First-principles data

r²SCAN gives the 119Sn Mössbauer spectrum of Na3Sn2ClF6 (space group R-3c) a δ(Sn) relative to CaSnO$_{3}$ or SnO$_{2}$ of 3.20 mm/s, a quadrupole splitting ΔE$_{Q}$ of Sn of 2.24 mm/s, an electric field gradient V$_{zz}$ at Sn of -27.1 ×10²¹ V/m² and an asymmetry parameter of the electric field gradient at Sn of 0.00.